Simulation summary

Q: What does MS1 give for AlPd₅ in No. 123?
A: The unit cell volume (Z = 1) is 86.57 Å³.

Q: What does SevenNet-l3i5+D3(BJ) (machine-learned potential) give for MoW₃S₆Se₂ in No. 8?
A: The unit cell volume is 427.4 Å³, the number of atoms in the cell is 24 and the volume per atom is 17.81 Å³.

Q: What does DFT-r2SCAN give for Nb₂WTaSi₄P₄ in No. 107?
A: The unit cell volume (Z = 2) is 357.7 Å³.

Task: estimate the DFT-PBEsol result for AlZnAg₂Te₄ in No. 5.
Answer: unit cell volume 469.7 Å³ and number of formula units Z 2

Task: estimate the PET-OMat-S (machine-learned potential) result for Ni₄MnY in No. 216.
Answer: unit cell volume (24 atoms) 330.0 Å³

Task: estimate the GFN1-xTB (tight binding) result for Al₃GaAs₄ in No. 6.
Answer: unit cell volume 177.8 Å³ and number of formula units Z 1

Q: What does DFT-PBE give for Ba₃CaO₈ in No. 148?
A: The unit cell volume (hexagonal axes, 36 atoms) is 648.5 Å³.

Q: What does DFT-HSE06 give for PbKSb in No. 186?
A: The unit cell volume is 232.0 Å³ and the number of formula units Z is 2.

Q: What does r²SCAN+D4 give for CuC2NH2Br in P-1?
A: The unit cell volume is 187.6 Å³, the number of atoms in the cell is 14 and the volume per atom is 13.40 Å³.

Q: What does SevenNet-l3i5+D3(BJ) (machine-learned potential) give for Zn₅MgSTe₂Se₃ in No. 6?
A: The unit cell volume (12 atoms) is 294.1 Å³.

Q: What does optPBE-vdW give for NiCs₂Cl₅ in No. 107?
A: The unit cell volume (16 atoms) is 527.1 Å³.

Task: estimate the SevenNet-0 (machine-learned potential) result for NbTiO₄ in No. 65.
Answer: unit cell volume 137.8 Å³ and number of atoms in the cell 12

Q: What does DFT-r2SCAN give for Sr2BiScO6 in P21/c?
A: The unit cell volume is 276.2 Å³, the number of formula units Z is 2 and the volume per atom is 13.81 Å³.

Task: estimate the PBEsol+D3(BJ) result for AlInPSb in No. 156.
Answer: unit cell volume 103.8 Å³ and number of formula units Z 1

Task: estimate the DFT-r2SCAN result for WZn₂MgO₆ in No. 146.
Answer: unit cell volume (hexagonal axes, Z = 3) 319.2 Å³ and volume per atom 10.64 Å³

Q: What does r²SCAN+SOC give for D1a Ni₄W?
A: The unit cell volume is 113.5 Å³, the number of formula units Z is 2 and the volume per atom is 11.35 Å³.

Q: What does PET-OMat-S (machine-learned potential) give for NiCuPt₁₀ in No. 10?
A: The unit cell volume is 182.1 Å³ and the number of atoms in the cell is 12.

Q: What does DFT-HSE06 give for ZnPtSr in No. 194?
A: The unit cell volume is 143.8 Å³ and the number of atoms in the cell is 6.

Q: What does DFT-r2SCAN give for Rh₂LaCaGe₂ in No. 51?
A: The unit cell volume (Z = 2) is 252.7 Å³ and the volume per atom is 21.06 Å³.

Q: What does r²SCAN+D3(BJ)-ATM give for V₂BiInO₈ in No. 119?
A: The unit cell volume is 315.8 Å³ and the number of atoms in the cell is 24.

Q: What does DFT-r2SCAN give for Cd2Ge2BiAs3 in C2?
A: The unit cell volume (Z = 2) is 438.1 Å³.

Task: estimate the WC result for AlPS2Se2 in C2.
Answer: unit cell volume (12 atoms) 284.7 Å³

Q: What does revTPSS give for MnRh3Al4 in Im-3m?
A: The unit cell volume (16 atoms) is 207.7 Å³.

Task: estimate the DFT-PBEsol result for TiMo3N2 in Imm2.
Answer: unit cell volume 140.0 Å³ and number of atoms in the cell 12